{"compound": "C15 NbCr2", "space_group": "Fd-3m", "system": "-1.2% uniaxial strain along [110]", "method": "DFT-PBEsol", "wavenumber of the lowest-lying optical phonon at the Brillouin zone centre (negative if imaginary) [cm⁻¹]": 194.2}
{"compound": "SrAuScTe3", "space_group": "Cmcm", "method": "r2SCAN+rVV10", "formation energy [eV atom⁻¹]": -1.25}
{"compound": "Pd8SiSb2", "space_group": "C2/m", "method": "DFT-r2SCAN", "average interband ε₂ between 800 and 2500 nm": 36}
{"compound": "AgAu7", "space_group": "Fm-3m", "method": "DFT-r2SCAN", "N(EF) [per eV per atom]": 0.26}
{"compound": "V5Zn2C3", "space_group": "R-3m", "method": "DFT-r2SCAN", "interband contribution to ε2 at 3 eV": 14, "interband contribution to ε2 at 5 eV": 11}
{"compound": "Fe3Si", "space_group": "Pm-3n", "method": "DFT-r2SCAN", "average Fe Bader charge [e]": 0.14, "average Si Bader charge [e]": -0.42}
{"compound": "Cu2O3", "space_group": "Fdd2", "method": "DFT-r2SCAN", "√⟨u²⟩ per Cartesian component for Cu at 0 K [Å]": 0.037, "√⟨u²⟩ per Cartesian component for O at 0 K [Å]": 0.053}
{"compound": "zinc-blende InAs", "space_group": "F-43m", "system": "As-site Cl", "method": "DFT-HSE06", "(+1/+2) double donor level above the valence band [eV]": 0.41, "(+1/+2) double donor level below the conduction band [eV]": 0.01, "(0/+1) donor level above the valence band [eV]": 0.43, "(0/+1) donor level below the conduction band [eV]": 0.00}
{"compound": "Rb2CaCd2O4", "space_group": "C2/m", "system": "at 300 K", "method": "DFT-r2SCAN", "phonon frequency below which 50% of the heat is carried for a grain size of 100 nm [cm⁻¹]": 58, "phonon frequency below which 90% of the heat is carried for a grain size of 100 nm [cm⁻¹]": 230}
{"compound": "CuCrRuO6", "space_group": "P-31c", "method": "DFT-r2SCAN", "closest Cr–O contact distance [Å]": 1.88, "closest Ru–O contact distance [Å]": 1.93, "closest Cu–O contact distance [Å]": 2.05}
{"compound": "perovskite YScO3", "system": "2p3/2 core orbital of scandium", "method": "DFT-HSE06", "electron binding energy with the valence band edge Ev taken as zero [eV]": 397.41}
{"compound": "ZrRh3Zn2(10-10)", "space_group": "P-3m1", "system": "11.3 Å film", "method": "PET-MAD-S 1.6 (machine-learned potential)", "surface formation energy [J/m²]": 2.16}